Calculated properties

1. hexagonal GeN2Ti3 (P6_3/mmc): isotropic Eliashberg theory in r2SCAN r2SCAN superconducting transition temperature from isotropic Eliashberg theory including any spin-orbit correction 3.1 K
2. Ra2Pd2Au (Cmce), spin-orbit: if heavy: Eliashberg theory (on r2SCAN's linear response, with PBEsol's spin-orbit correction) r2SCAN superconducting transition temperature from isotropic Eliashberg theory including any spin-orbit correction 0.4 K, r2SCAN superconducting critical temperature from the anisotropic Eliashberg equations with any spin–orbit coupling (SOC) correction applied 0.5 K, EPC constant λ (r2SCAN, SOC-corrected where applicable) 0.49, Allen-Dynes logarithmic average frequency ωln (r2SCAN, any SOC correction included) 5.7 meV, Sommerfeld constant from r2SCAN with any spin-orbit coupling correction included 10.23 mJ/(mol K²), defect-free London length λL calculated with r2SCAN, including the spin-orbit correction if any 83 nm